tetragonal CoNiSi4 (space group P4/mmm, #123) by PBEsol → hardening of the highest Raman-active phonon for 1% linear compression 22.9 cm-1